Calculated properties

Within DFT-r2SCAN, anti-Ruddlesden–Popper Ca4As2O is found to have a calculated band gap of 1.59 eV.
Y3InO6 (R-3) was studied in DFT-r2SCAN, where its distance to the next valence band equals 0.00 eV.
BaPdGe3 (I4mm) was studied in DFT-r2SCAN, where its shear modulus equals 37.7 GPa, its Young's modulus equals 96.8 GPa, its Poisson ratio equals 0.28, its density equals 7.03 g/cm³, its hydrostatic bulk modulus equals 74.6 GPa and its universal anisotropy index equals 0.08.
GaN covered by a-P0.8Al0.2O2.3 was studied in r2SCAN with hybrid band edges (remark: a learned potential made the glass), where its hole barrier equals 1.185 eV.
ZnHf4N2S (P-6m2) was studied in DFT-r2SCAN, where its nearest neighbours (Hf–N) equals 2.23 Å, its nearest neighbours (Hf–S) equals 2.61 Å and its nearest neighbours (Zn–Hf) equals 2.88 Å.
Within r2SCAN with HSE06 band edges, F on O's site in β-MgMoO4 (C2/m) (site 8j at 0.14 0.36 0.61) (remark: further charges may be stable) is found to have a zero phonon line (hole capture at charge 0) of 3.51 eV, a relaxation energy (hole capture at charge 0) of 1.00 eV, a mean phonon energy (hole capture at charge 0) of 82 meV, a lower bound on the Huang Rhys factor (hole capture at charge 0) of 12.2, a classical barrier to nonradiative capture (hole capture at charge 0) of 1.59 eV and an emission peak if radiative (hole capture at charge 0) of 2.52 eV.
Within Stillinger-Weber (force field), CdHgZn6Se8 (P3m1) is found to have a shear modulus (Hill average) of 27.42 GPa, a Young's modulus (Hill average) of 71.71 GPa, an elastic constant C11 of 108.5 GPa, an elastic constant C12 of 46.77 GPa, an elastic constant C13 of 38.93 GPa and an elastic constant C33 of 95.14 GPa.
CdZnTe2(100) [zincblende (110)] on a ZnSe(110) substrate was studied in r2SCAN+rVV10 with HSE06 band edges, where its valence offset (film less substrate) equals 0.64 eV and its conduction offset (film less substrate) equals -0.18 eV.
Within DFT-r2SCAN, Ba4CuSb3O12 (Im-3m) is found to have a mean Bader basin volume (Ba) of 21.8 Å³, a mean Bader basin volume (Cu) of 10.3 Å³, a mean Bader basin volume (Sb) of 9.3 Å³ and a mean Bader basin volume (O) of 13.0 Å³.
Within r2SCAN+U and HSE06, Mn2O(BO3) (P21/c) is found to have an electronic permittivity of 4.07, an ionic permittivity of 6.74, a refractive index of 2.02, a birefringence of 0.190, a reflectance below the gap of 0.114 and an electronic polarisability of 8.71 Å³ per formula unit.
Within r2SCAN+U, MnTiGeO6 (P42nm) is found to have a bulk over shear modulus of 1.85, a longitudinal sound speed of 8.97 km/s, a transverse sound speed of 5.03 km/s, a mean sound speed of 5.60 km/s, a Debye temperature of 781 K and a minimum lattice thermal conductivity of 2.3 W/(m K).
Ti2MoC2 (C2/m) was studied in DFT-r2SCAN, where its mean Bader basin volume (Ti) equals 9.0 Å³, its mean Bader basin volume (Mo) equals 17.7 Å³ and its mean Bader basin volume (C) equals 11.7 Å³.
Within DFT-r2SCAN, Rb2B2Se7 (C2/c) is found to have a density of 3.89 g/cm³, an energy above competing phases of -17 meV/atom and a cohesive energy of 3.49 eV/atom.
Within DFT-r2SCAN, Sr2Ni3Ge5 (Ibam) is found to have a volume of 17.8 Å³/atom.
AgZn2InO4 (I-42m) was studied in DFT-r2SCAN, where its lowest optical phonon at the zone centre (negative if imaginary) equals 50.50 cm⁻¹.
Ti2NiRu (P4/mmm) was studied in DFT-r2SCAN, where its electrons per atom (filled shells, Ti 3d) equals 2.9, its band centre from the Fermi level (filled shells, Ti 3d) equals -2.45 eV, its electrons per atom (filled shells, Ni 3d) equals 8.7, its band centre from the Fermi level (filled shells, Ni 3d) equals -2.67 eV, its electrons per atom (filled shells, Ru 4d) equals 7.4 and its band centre from the Fermi level (filled shells, Ru 4d) equals -3.10 eV.
Within r2SCAN with HSE06 band edges, Zr on Sc's site in ScWN3 (P21/m) (in equilibrium with the phases into which the crystal would decompose) (remark: further charges may be stable) is found to have a formation energy with Fermi level at valence band top (charge +1) of -1.88 eV.
Within DFT-HSE06, chalcopyrite magnesium germanium phosphide is found to have a calculated least direct gap of 2.07 eV. Measurements on MgGeP2 (sphalerite, F-43m) find a band gap of 2.0 eV.
Within r2SCAN with HSE06 band edges, Al_Si in Cu2BeSiS4 (I-42m) (defect formation energy minimized over growth conditions) is found to have a formation energy with Fermi level in mid gap of -0.12 eV.
ScRhIn5 (P4/mmm) was studied in DFT-r2SCAN, where its formation energy equals -0.46 eV/atom.
AgGa9Al2 (C2/m) was studied in DFT-r2SCAN, where its colour CIELAB (L*) equals 93, its colour CIELAB (a*) equals 0.00, its colour CIELAB (b*) equals -1 and its colour CIELAB (C*) equals 1.
Within r2SCAN+rVV10, KSr2SbBr8 (P2/m) is found to have a calculated least direct gap of 2.79 eV and a calculated band gap with spin-orbit coupling of 2.68 eV.
Within DFT-HSE06, BaMnWO6 (P312) is found to have a sizes of the largest moments within atomic spheres (Mn) of 2.66 μB.
Within DFT-PBEsol, chalcopyrite cadmium silicon arsenide is found to have a volume of 23.8 Å³/atom.
Within DFT-r2SCAN, Ba2Pd6SnAs (R-3m) is found to have a states at Fermi level with spin-orbit coupling of 0.41 per eV per atom.
Tl2In4GeSe8 (P4) was studied in r2SCAN+rVV10, where its net magnetic moment equals 0.00 μB/atom.
BaFeSi3 (I4mm) was studied in DFT-r2SCAN, where its reflectance (450 nm) equals 50 %, its reflectance (550 nm) equals 45 %, its reflectance (633 nm) equals 47 % and its reflectance (650 nm) equals 48 %.
SrInON (Pca21) was studied in DFT-HSE06, where its net magnetic moment equals 0.00 μB/atom.
Within r2SCAN+rVV10, La2InBi (Cmcm) is found to have a band centre from the Fermi level (filled shells, In 5p) of -1.23 eV, an electrons per atom (filled shells, Bi 6s) of 1.6, a band centre from the Fermi level (filled shells, Bi 6s) of -10.52 eV, an electrons per atom (filled shells, Bi 6p) of 3.7 and a band centre from the Fermi level (filled shells, Bi 6p) of -2.03 eV.
Within r2SCAN + SOC, Cs6SnCl8 (R-3) is found to have a r2SCAN gap with the coupling of 4.05 eV.
Within r2SCAN with HSE06's shift, amorphous As23Se42Te35 (remark: a learned potential made the glass) is found to have a refractive index at 1550 nm of 3.671.
RbPbPmCl6 (P-31c) was studied in DFT-HSE06 (remark: 4f levels left out), where its calculated band gap equals 5.66 eV.